DFT results

ZnSnAs2(101) covered by SrAg5(10-10) by r²SCAN+rVV10 (remark: this method failed a lab check: work of separation) → work of separation 1.38 J/m²
Pt(111) on HfO2(001) (baddeleyite structure) by r²SCAN+rVV10 (remark: this method failed a lab check: a work of adhesion's change between two substrates) → work of separation 1.40 J/m², work of adhesion (at most twice the metal's surface energy) 1.40 J/m², contact angle 110 degrees
P6/mmm HfB2(11-20) on Pm-3m KMgF3(100) by r²SCAN+rVV10 (remark: this method failed a lab check: work of separation) → work of separation 0.965 J/m²
R-3m KDyS2(0001) on Pm-3m BaSnO3(100), fit 3 by r²SCAN+rVV10 → work of separation 0.711 J/m², shortest distance across 2.70 Å, interface dipole -2.40 eV
Ca2ZnN2(001) covered by Cu6Sn5(001) by r²SCAN+rVV10 (remark: this method failed a lab check: work of separation) → work of separation 1.21 J/m²
Fm-3m Pt(111) on P6/mmm YGa2(0001) by r²SCAN+rVV10 → work of separation 4.55 J/m², shortest distance across 2.64 Å, contact potential 2.09 eV
ScN(100) covered by YNiSb(100) by r²SCAN+rVV10 → work of separation 1.29 J/m², shortest distance across 1.86 Å, interface dipole 0.287 eV
VP(10-10) covered by TaB2(10-12) by r²SCAN+rVV10 → work of separation 2.73 J/m², shortest distance across 2.51 Å, contact potential -0.76 eV
Ti2AlC(0001) covered by Mg(0001) by r²SCAN+rVV10 → work of separation 2.63 J/m², shortest distance across 2.83 Å, contact potential -0.930 eV
Fm-3m CaF2(111) on I4/mmm Ca4As2O(001) by r²SCAN+rVV10 → work of separation 0.549 J/m², shortest distance across 2.27 Å, interface dipole -0.427 eV
I4/mmm KrF2(112) on Pnma LaInO3(100) by r²SCAN+rVV10 → work of separation 1.97 J/m², shortest distance across 1.96 Å, interface dipole 1.98 eV
CdSnP2(101) covered by ZnSnP2(101), coincidence cell 3 by r²SCAN+rVV10 → work of separation 2.07 J/m², shortest distance across 2.39 Å
I41/amd Sn(110) on Fm-3m Fe3Al(100) by r²SCAN+rVV10 → work of separation 2.72 J/m², shortest distance across 2.66 Å, contact potential 0.514 eV
Ba2PdF6(100) covered by GaSb(100) by r²SCAN+rVV10 → work of separation 1.10 J/m², shortest distance across 1.94 Å, interface dipole -0.20 eV
NiSi2(110) covered by ZrW2(110) by r²SCAN+rVV10 → work of separation 4.34 J/m², shortest distance across 2.45 Å, contact potential -0.55 eV
InAs(110) covered by hexagonal C(0001) by r²SCAN+rVV10 (remark: this method failed a lab check: work of separation) → work of separation 0.233 J/m²
LaScO3(001) covered by Ba3As2O8(01-12) by r²SCAN+rVV10 → work of separation 1.25 J/m², shortest distance across 2.45 Å, interface dipole -0.82 eV
Ni(111) covered by Ni3P(110) by r²SCAN+rVV10 → work of separation 3.50 J/m², shortest distance across 2.26 Å, contact potential -0.0860 eV
SrGd2O4(001) covered by HfTe3(001) by r²SCAN+rVV10 (remark: this method failed a lab check: work of separation) → work of separation 0.51 J/m²
ScPO4(100) covered by GaSe(0001) (P63/mmc) by r²SCAN+rVV10 → work of separation 0.260 J/m², shortest distance across 3.15 Å, interface dipole -0.0362 eV
Er(10-10) covered by IrO2(101), coincidence cell 3 by r²SCAN+rVV10 → work of separation 5.98 J/m², shortest distance across 2.08 Å, contact potential 1.84 eV
P63/mmc NiAs(10-10) on Fddd TiSi2(111) by r²SCAN+rVV10 → work of separation 1.87 J/m², shortest distance across 2.22 Å, contact potential 0.462 eV
ZnTe(100) covered by Cu2CdGeTe4(001) by r²SCAN+rVV10 → work of separation 0.93 J/m², shortest distance across 2.55 Å, interface dipole -0.55 eV
SrTa2O6(100) covered by TmOI(001), coincidence cell 2 by r²SCAN+rVV10 → work of separation 0.270 J/m², shortest distance across 3.31 Å, interface dipole -0.0343 eV